{"formula": "Ga2VMoO6", "sg": "C2/c", "xc": "r²SCAN+U", "volume of the unit cell (40 atoms) [Å³]": 494.0}
{"formula": "Cu2InScO4", "sg": "P2/m, No. 10", "xc": "r2SCAN", "cell volume [Å³]": 106.7, "number of formula units Z": 1}
{"formula": "ZrTiGeS6", "sg": "P3m1, No. 156", "xc": "r²SCAN+D3(BJ)", "cell volume V [Å³]": 183.8, "number of formula units Z": 1}
{"formula": "half-Heusler ZrCoSb", "sg": "F-43m, No. 216", "xc": "rev-vdW-DF2", "cell volume V [Å³]": 223.2, "number of atoms in the cell": 12, "volume per atom [Å³]": 18.60}